Calculated properties

According to r²SCAN, Ba2RhPdIn6 [Immm] has an E above hull of 111 meV per atom, a cohesive energy of 3.31 eV per atom, a DOS(E_F) of 0.34 per eV per atom, a γ_band of 8.0 mJ/(mol K²) and a crystallographic density D_x of 6.92 g/cm3.
According to r2SCAN+rVV10, amorphous Sb36Te34Se30 (remark: a learned potential made the glass) has a S_vib(300 K) of 5.81 k_B per atom and an E_ZPE of 18.8 meV per atom.
According to r²SCAN, Sn2GeSi7 [Imm2] has a lowest optical phonon frequency at Γ (imaginary shown as negative) of 58.04 cm-1, a mean coefficient of linear thermal expansion at room temperature of 3.246 ppm/°C, a Grüneisen γ(300 K) of 0.507, a C_P(T = 300 K) of 212.2 J/(mol K) and an entropy at 298.15 K of 253.2 J/(mol K).
According to PBEsol+DMFT, the (110) surface of NiCuAl2 [Fm-3m] (4.1 Å film) has a Sommerfeld coefficient γ of 3.148 mJ/(mol K²).
At the r2SCAN+rVV10 level, La5CuBi3 [P63/mcm] shows an E above hull of 29 meV per atom, a cohesive energy of 4.56 eV per atom, a DOS(E_F) of 0.79 per eV per atom, a γ_band of 16.83 mJ/(mol K²), a crystallographic density D_x of 8.22 g/cm3 and a ΔE_f with SOC of -0.884 eV per atom.
In experiments on Cu3Al (phase not stated), the heat capacity is 97.24 J/(mol K) (290 to 373 K, mean over 17-100 C). According to r²SCAN, Cu3Al [P6_3/mmc] has a lowest optical phonon frequency at Γ (imaginary shown as negative) of 124.5 cm-1, a mean coefficient of linear thermal expansion at room temperature of 13.91 ppm/°C, an in-plane (⊥ c) coefficient of linear thermal expansion at room temperature of 13.94 ppm/°C, a linear thermal expansion coefficient parallel to the c axis at room temperature of 13.83 ppm/°C, a Grüneisen γ(300 K) of 1.971 and a C_P(T = 300 K) of 95.52 J/(mol K).
According to r²SCAN, Ca6Zn2O [P2_1/c] has an E above hull of 64 meV per atom, a cohesive energy of 2.80 eV per atom, a DOS(E_F) of 0.67 per eV per atom, a γ_band of 14.13 mJ/(mol K²) and a crystallographic density D_x of 2.61 g/cm3.
According to r²SCAN, Ti2ZnIn [P4/mmm] has an E above hull of 0.0 meV per atom, a cohesive energy of 3.59 eV per atom, a DOS(E_F) of 0.26 per eV per atom, a γ_band of 2.40 mJ/(mol K²) and a crystallographic density D_x of 6.60 g/cm3.